Within r2SCAN+U+rVV10, Cs3NaMnCl6 (R-3c) is found to have a mean Mn spin magnetic moment including the spin polarization it induces of 5 μB.